DFT results

[AM05] BaCu2As2 in P4/nmm, tetragonal: unit-cell volume = 192.0 Å³, number of atoms in the cell = 10, volume per atom = 19.20 Å³
[DFT-HSE06] Ti5Mo3 in Pmm2, orthorhombic: unit-cell volume = 130.3 Å³, number of atoms in the cell = 8
[PET-MAD-S 1.6 (machine-learned potential)] LaAgPb in P63mc, hexagonal: cell volume (Z = 2) = 165.2 Å³
[vdW-DF3-opt2] Hf2NbTe2 in I4/mmm, tetragonal: cell volume V (Z = 2) = 236.5 Å³
[SCAN] ZnAlPS in R3m, rhombohedral: unit cell volume (hexagonal axes) = 238.7 Å³, number of atoms in the cell = 12
[MACE-MPA-0 (machine-learned potential)] 3C-silicon carbide: volume of the unit cell (Z = 4) = 84.40 Å³
[vdW-DF-cx] Zr3Ti3Ge2P in P-62m, hexagonal: conventional cell volume = 154.5 Å³, number of atoms in the cell = 9, volume per atom = 17.16 Å³
[DFT-PBEsol] Zn2SbTi3O8 in R-3m, rhombohedral: cell volume V (hexagonal axes, Z = 3) = 477.4 Å³
[DFT-PBEsol] CsBe2BO3F2 in R32, rhombohedral: unit cell volume (hexagonal axes, 27 atoms) = 365.8 Å³
[DFT-r2SCAN] Sr11O10S in R-3m, rhombohedral: volume of the unit cell (hexagonal axes, Z = 3) = 1186 Å³, volume per atom = 17.97 Å³
[DFT-PBEsol] Mg8LaSb6 in R-3: unit-cell volume (hexagonal axes) = 1212 Å³, number of atoms in the cell = 45
[DFT (LDA)] CaRu2ZrO6 in R32, rhombohedral (remark: doubtful): cell volume (hexagonal axes, Z = 3) = 317.0 Å³
[DFT-r2SCAN] WRh3 in P63/mmc, hexagonal: unit cell volume (8 atoms) = 112.3 Å³
[HSE12s] antiperovskite Sr3SnO in Pm-3m: volume of the conventional unit cell (Z = 1) = 136.1 Å³
[DFT-PBEsol] Fe3Pb2 in R-3m: cell volume (hexagonal axes, Z = 6) = 502.4 Å³
[DFT-PBEsol] Ag2In2TeSe3 in Fmm2, orthorhombic: unit cell volume = 915.3 Å³, number of formula units Z = 4
[DFT-PBEsol] CsYF4 in R-3m: unit-cell volume (hexagonal axes) = 323.4 Å³, number of atoms in the cell = 18, volume per atom = 17.97 Å³
[EAM (force field)] PtCuAl2 in I-4m2, tetragonal: unit cell volume (8 atoms) = 114.7 Å³
[SevenNet-0 (machine-learned potential)] titanium orthosilicate in I-4, tetragonal: unit cell volume (12 atoms) = 250.6 Å³, volume per atom = 20.89 Å³
[DFT-PBE] yttrium(III) telluride in Fddd, orthorhombic: volume of the conventional unit cell (80 atoms) = 2831 Å³, volume per atom = 35.39 Å³
[DFT-PBE] ordered CdS0.5Se0.5 in R-3m, rhombohedral: unit cell volume (hexagonal axes) = 266.9 Å³, number of atoms in the cell = 12
[DFT-PBEsol] SrPtAs in Fdd2, orthorhombic: volume of the conventional unit cell = 543.2 Å³, number of atoms in the cell = 24
[DFT-PBE] CuAuO2 in R-3m, rhombohedral: conventional cell volume (hexagonal axes) = 175.3 Å³, number of formula units Z = 3
[r2SCAN+rVV10] calcium hexafluorotitanate in C2/m, monoclinic: unit-cell volume = 277.2 Å³, number of formula units Z = 2, volume per atom = 17.33 Å³
[PET-OMAD-S (machine-learned potential)] KLuO2 in P63/mmc, hexagonal: unit cell volume = 118.0 Å³, number of atoms in the cell = 8
[DFT-PBEsol] WMoP2Sb2 in Cm, monoclinic: cell volume = 210.5 Å³, number of formula units Z = 2
[DFT-r2SCAN] RbK3Po2 in P-4m2: volume of the conventional unit cell (6 atoms) = 303.1 Å³
[DFT-r2SCAN] CaIn3Ge4 in P3: unit cell volume (72 atoms) = 1802 Å³
[DFT-r2SCAN] TiMoCu in P4/nmm, tetragonal: unit cell volume (6 atoms) = 86.86 Å³
[DFT-PBE] Ti2VN3 in Immm, orthorhombic: conventional cell volume (Z = 2) = 111.7 Å³
[DFT-PBE] LaHg2 in P6/mmm, hexagonal: unit cell volume = 82.00 Å³, number of atoms in the cell = 3, volume per atom = 27.33 Å³
[DFT-r2SCAN] TiNi3 in P21/m: unit cell volume = 183.8 Å³, number of formula units Z = 4, volume per atom = 11.49 Å³